[r2SCAN+rVV10] BiSe2 (bismuth diselenide) (space group No. 12): field gradient Vzz (Bi) = -31.1 ×10²¹ V/m², field gradient's asymmetry (Bi) = 0.05, quadrupole coupling size (Bi) = 317 MHz, highest NQR line (Bi) = 52.8 MHz
[r²SCAN] SrRh2Sn2 (space group No. 129): permittivity at 633 nm (ε1) = -5.7, permittivity at 633 nm (ε2) = 12
[r2SCAN+U] Sr6YMn(BO3)6 (space group No. 2), v_B× center, Wyckoff position 2i (0.38, 0.3, 0.04), B-rich limit: change of net moment = -1 μB
[GGA-PBEsol] Sc4Rh3Cu (space group No. 123): calculated band gap = 0.0 eV
[HSE] amorphous Sr–Ti–O (20 at.% Sr, 20 at.% Ti and 60 at.% O), Ge_Ti center, averaged over sites (remark: this method missed its lab check; a learned potential made the glass; only 1 of 6 sites gave a value): vertical level above valence band (charge -1 to -2) = 5.29 eV, vertical level below conduction band (charge -1 to -2) = -0.29 eV
[r2SCAN+U] TlMnF6 (space group P-1): electron density of states mass = 2.1 m_e, effective density of conduction states at 300 K = 7.7e+19 per cm³, distance to the next conduction band of its spin = 1.02 eV, hole mass = 29 m_e, hole density of states mass = 14 m_e, effective density of valence states at 300 K = 1.3e+21 per cm³
[r²SCAN] LiAg3Te2 (space group P21/c), (20-1) surface: surface energy = 0.3 J/m²
[r2SCAN+rVV10] CdI2-type tin(IV) selenide: formation energy = -0.4 eV per atom; vs measured: formation enthalpy -125 kJ/mol (298 K)
[r²SCAN] Y2RhAu (space group P4/mmm): bulk modulus = 104 GPa
[HSE] GaAlBP3 (space group Imm2), on the lattice of GaAlBAs3 (remark: without LO-TO splitting): highest zone-center phonon = 603 cm⁻¹
[Hartree-Fock] K2AuMnBr6 (space group No. 2), Pb_K center, substituted fraction x = 1/6 (remark: doubtful: the cells may be in different spin or electronic states, so their differences needn't come from the stated change): calculated widest gap near the Fermi level = 2.858 eV, calculated gap between filled and empty levels = 0.000 eV
[the study of doping limits (r2SCAN, against HSE06's band edges)] zinc-blende GeSi: n-type doping limit below the conduction-band bottom = -0.68 eV, p-type doping limit above the valence-band top = -1.50 eV
[r²SCAN] LiGa(PO4)F (space group P-1): mean Bader basin volume (Li) = 3.2 Å³, mean Bader basin volume (Ga) = 6.6 Å³, mean Bader basin volume (P) = 2.7 Å³, mean Bader basin volume (O) = 14.6 Å³, mean Bader basin volume (F) = 12.4 Å³
[r²SCAN] Ca2CuN (space group No. 63): elastic constant (C44) = 26.3 GPa, elastic constant (C55) = 31.2 GPa, elastic constant (C66) = 33.0 GPa
[r²SCAN] Sc2GeTe (space group No. 160): electrons per atom (filled shells, Te 5s) = 1.7, band centre from the Fermi level (filled shells, Te 5s) = -11.81 eV, electrons per atom (filled shells, Te 5p) = 4.7, band centre from the Fermi level (filled shells, Te 5p) = -3.42 eV
[r²SCAN] Zr2Co3Ga (space group No. 194): electrons per atom (filled shells, Ga 4p) = 2.8, band centre from the Fermi level (filled shells, Ga 4p) = -3.08 eV
[HSE] hexagonal promethium(III) oxide, n-type conduction: highest power factor over relaxation time (300 K) = 6.9 ×10¹⁰ W/(m K² s), highest power factor over relaxation time (600 K) = 27 ×10¹⁰ W/(m K² s), highest power factor over relaxation time (900 K) = 51 ×10¹⁰ W/(m K² s)
[DD-RSH-CAM] Cu2Al2SeS3 (space group No. 5), v_S center, on the 4c site with fractional coordinates (0.25, 0.27, 0.74) (remark: further charges may be stable): transition level above valence band (+2/0) = 0.95 eV, transition level below conduction band (+2/0) = 2.66 eV, transition level above valence band (0/-1) = 2.54 eV, transition level below conduction band (0/-1) = 1.06 eV, transition level above valence band (-1/-2) = 3.53 eV, transition level below conduction band (-1/-2) = 0.07 eV
[GGA-PBEsol] NaLaSe2 (space group No. 166): volume = 28 Å³ per atom
[WC] Co2C (space group Pnnm): lowest optical phonon at the zone centre (negative if imaginary) = 156.0 cm⁻¹
[GGA-PBEsol] TlSbO2 (space group No. 57): shear modulus = 14 GPa, Young's modulus = 34 GPa
[r²SCAN] CuAlSeS (space group I212121), self-trapped hole (remark: no self-trapped carrier was found): trapping energy = 0.00 eV
[HSE] MgIrO4 (space group P21/c): calculated band gap = 0.8 eV
[r2SCAN+U] FeSc2SnO6 (space group No. 1): elastic constant (C11) = 297 GPa, elastic constant (C12) = 158 GPa, elastic constant (C13) = 125 GPa, elastic constant (C22) = 281 GPa, elastic constant (C23) = 118 GPa, elastic constant (C33) = 241 GPa
[r²SCAN] Sr2VN3 (space group C2/c), at 300 K: frequency below which heat is carried (50%) = 74 cm-1, frequency below which heat is carried (90%) = 377 cm-1
[r2SCAN+D3] PbTaSe2 (space group No. 187): magnetic moment = 0.0 μB per atom
[r²SCAN] Hg3(AsO4)2 (mercury(II) arsenate) (space group No. 14): calculated band gap = 1.6 eV
[GGA-PBEsol] Ca3Ir4Sn4 (space group No. 217): lowest optical phonon at the zone centre (negative if imaginary) = 52.53 cm⁻¹
[HSE] HgGeSe (space group Pmn21): calculated band gap = 0.0 eV
[r2SCAN+rVV10] amorphous Ge42Se29Te29 (remark: a learned potential made the glass; this method failed its lab check; its conductivities tend to be low): Allen-Feldman thermal conductivity (100 K) = 0.144 W/(m K), Allen-Feldman thermal conductivity (150 K) = 0.152 W/(m K), Allen-Feldman thermal conductivity (200 K) = 0.155 W/(m K), Allen-Feldman thermal conductivity (250 K) = 0.156 W/(m K), Allen-Feldman thermal conductivity (400 K) = 0.158 W/(m K), Allen-Feldman thermal conductivity (500 K) = 0.159 W/(m K)
[r²SCAN] MgNi4Au (space group F-43m): mean Bader charge (Mg) = 1.64 e, mean Bader charge (Ni) = -0.23 e, mean Bader charge (Au) = -0.74 e
[r2SCAN+rVV10] orthorhombic PtF4(100) with a rhombohedral Ba3As2O8(0001) overlayer: work of separation = 0.85 J/m², shortest distance across = 2.77 Å, interface dipole = -5.00 eV